{"formula": "Ba2BiIrO6", "sg": "P-1", "case": "(111) surface, ending in half a plane of Bi over Ba, from the bulk band edges", "xc": "HSE06", "surface electron affinity χ [eV]": 2.55}